## tetragonal barium copper scandium oxide Ba3Cu3Sc4O12 (I4/mcm, No. 140), (100)-oriented surface, 2 O termination above Cu, from the bulk band edges
DFT (r2SCAN) results
surface ionization energy: 5.6 eV

## tetragonal ordered Sr0.8Ca0.2O (I4/m, No. 87), (001)-oriented surface, 10.1 Å film
DFT-PBEsol results
surface ionization energy: 3.7 eV

## Ag2ZnSnS4 (I-42m), (001) surface
DFT (r2SCAN) results
surface ionization energy: 5.3 eV

## triclinic AgBiP2S6 (P-1, No. 2), (01-1)-oriented surface
r2SCAN+rVV10 results
surface ionization energy: 6.1 eV

## CaCu2S2 (P-3m1), (10-12) surface, ending in S over Cu, from the bulk band edges
hybrid DFT (HSE06) results
surface ionization energy: 4.9 eV

## Ag2HfO3 (P63/mcm), (11-20) surface
DFT (r2SCAN) results
surface ionization energy: 5.6 eV

## rhombohedral silver ruthenium fluoride AgRuF6 (R-3, No. 148), (10-14)-oriented surface, F termination above F, from the bulk band edges
DFT (r2SCAN) results
surface ionization energy: 7.8 eV

## monoclinic BaVO2(PO4) (P2_1/c, No. 14), (001)-oriented surface, O termination above BaV, from the bulk band edges
hybrid DFT (HSE06) results
surface ionization energy: 8.2 eV

## monoclinic BaGe2F6 (C2/c, No. 15), (110)-oriented surface, F termination above Ba, from the bulk band edges
DFT (r2SCAN) results
surface ionization energy: 6.1 eV

## tetragonal ordered Mg0.5Cd0.5SiAs2 (I-4, No. 82), (101)-oriented surface, half a layer of As termination above Mg, from the bulk band edges
DFT (r2SCAN) results
surface ionization energy: 4.8 eV

## Co4Cr2O9 (P-3c1), (01-12) surface
DFT (r2SCAN) results
surface ionization energy: 5.5 eV

## monoclinic vanadium tungsten oxide V2WO8 (Cm, No. 8), (010)-oriented surface, V2WO8 termination above V2WO8, from the bulk band edges
hybrid DFT (HSE06) results
surface ionization energy: 8.7 eV